1. InGeS3 in No. 162: GW (G0W0 from r²SCAN) calculated least direct gap 2.83 eV, quasiparticle weight at valence top 0.77, quasiparticle weight at conduction bottom 0.80, calculated band gap with spin-orbit coupling 2.17 eV, calculated least direct gap with spin-orbit coupling 2.81 eV
2. Sr3BiFe2O9 in No. 164: r²SCAN+U field gradient Vzz (Bi) -2.46 ×10²¹ V/m², field gradient's asymmetry (Bi) 0.00, quadrupole coupling size (Bi) 25.1 MHz, highest NQR line (Bi) 4.19 MHz, field gradient Vzz (Fe) 0.01 ×10²¹ V/m²